Calculated properties

[PET-OMAD-S (machine-learned potential)] monoclinic MgZnCd₂Te₄ (Pm, monoclinic): cell volume = 259.0 Å³, number of formula units Z = 1, volume per atom = 32.37 Å³
[PET-OMat-S (machine-learned potential)] V3W2Al (P4/mmm): cell volume = 87.94 Å³, number of atoms in the cell = 6, volume per atom = 14.66 Å³
[r2SCAN] orthorhombic Rb₂RaF₄ (Pbam, orthorhombic): cell volume (Z = 2) = 313.2 Å³
[MACE-MPA-0 (machine-learned potential)] CuFe5Pt2 (Cmmm): cell volume (16 atoms) = 209.5 Å³
[SOGGA] V2WMoSi4 (Pmm2): cell volume (8 atoms) = 108.8 Å³, volume per atom = 13.59 Å³
[PBE] trigonal ordered Mg₀.₂₅Hg₀.₇₅S₀.₅Se₀.₅ (P3m1, trigonal): cell volume (8 atoms) = 223.4 Å³
[PBEsol] orthorhombic BaAuSn (Imm2, orthorhombic) (remark: doubtful: two programs disagree under PBEsol): cell volume (12 atoms) = 336.5 Å³
[HSEsol] orthorhombic Zr₄CN (Cmmm, orthorhombic): cell volume (12 atoms) = 193.9 Å³
[GFN1-xTB (tight binding)] orthorhombic InAl₃As₄ (Pmm2, orthorhombic): cell volume = 180.7 Å³, number of formula units Z = 1
[PET-OMAD-S (machine-learned potential)] tetragonal ZrRh₆Al (P4/mmm, tetragonal): cell volume (8 atoms) = 113.4 Å³, volume per atom = 14.18 Å³
[BEEF-vdW] Cd3Zn2Se2Te3 (R3m): cell volume (hexagonal axes, 30 atoms) = 950.8 Å³
[revPBE+D3] CaAlSiN3 (Cc): cell volume = 278.2 Å³, number of atoms in the cell = 24, volume per atom = 11.59 Å³